First-principles data

1. GeSe monolayer in contact with TaS₂: r²SCAN+rVV10 unrelaxed work of separation 0.410 J/m², spacing 3.09 Å, work function of the contact 6.07 eV, change of vacuum level on adding the sheet -0.875 eV
2. zirconium rhenium nitride Zr₄Re₂N (#227): r²SCAN volume 17.1 Å³ per atom